Simulation summary

In4CoNi7 (space group P-6m2) | r²SCAN | net magnetization 0.16 Bohr magnetons per atom
AuBe5-type Pt5U | GGA-PBEsol (remark: doubtful) | net magnetization 0.00 Bohr magnetons per atom
Pu2CrLi3S6 (space group C2/m) | r²SCAN | net magnetization 0.00 Bohr magnetons per atom
NbNpCsO6 (space group Imma) | r²SCAN | net magnetization 0.00 Bohr magnetons per atom
Co2Ca2Cl (space group P6_3/mmc) | r²SCAN (remark: the magnetic order is undecided) | net magnetization 0.00 Bohr magnetons per atom
Ba2(O2)(OH)2 (space group P21/c) | r²SCAN | net magnetization 0.00 Bohr magnetons per atom
CoSc2 (space group I4/mcm) | r2SCANh (remark: in its own antiferromagnetic order) | net magnetization 0.00 Bohr magnetons per atom
MoLuO4 (space group P2/c) | r²SCAN | net magnetization 0.00 Bohr magnetons per atom
dimolybdenum nitride (Mo2N) (space group I4_1/amd) | GGA-PBEsol | net magnetization 0.00 Bohr magnetons per atom
Ir2OsTa (space group P4/mmm) | r²SCAN | net magnetization 0.00 Bohr magnetons per atom
HgSbAs (space group R3m) | r2SCAN+rVV10 | net magnetization 0.00 Bohr magnetons per atom
Ga4Zn12MgLi12Ge16 (space group I-43m) | r²SCAN | net magnetization 0.00 Bohr magnetons per atom
MoCsH2Cl8 (space group P-1) | r2SCAN+U+rVV10 | net magnetization 0.00 Bohr magnetons per atom
Rh3TaLa2As4 (space group P-4m2) | r²SCAN | net magnetization 0.08 Bohr magnetons per atom
FeLaBaO4 (space group I4mm), (100)-oriented surface, 5.6 Å film | HISS | net magnetization 0.71 Bohr magnetons per atom
ZnNiPt2 (space group Pmmm), spins alternating (100) planes | r²SCAN | net magnetization 0.00 Bohr magnetons per atom
NiCO3 (space group R-3c) | rVV10 (remark: in its own antiferromagnetic order) | net magnetization 0.00 Bohr magnetons per atom
Al5Ni2Co2Pt (space group R3m) | HSEsol (remark: doubtful) | net magnetization 0.35 Bohr magnetons per atom
Co7Ir (space group Fm-3m) | r2SCAN+rVV10 | net magnetization 1.77 Bohr magnetons per atom
ScMnN2 (space group Pmc2_1) | r²SCAN | net magnetization 0.00 Bohr magnetons per atom
LiSm2YTe5 (space group C2/c) | r²SCAN (remark: 4f moments left out) | net magnetization 0.00 Bohr magnetons per atom
SrCdTc2O8 (space group I-4) | r²SCAN | net magnetization 0.00 Bohr magnetons per atom
LiBe2AlGe4S8Cl8 (space group Cc) | r²SCAN | net magnetization 0.00 Bohr magnetons per atom
HfScSr2O6 (space group C2/m) | r²SCAN | net magnetization 0.10 Bohr magnetons per atom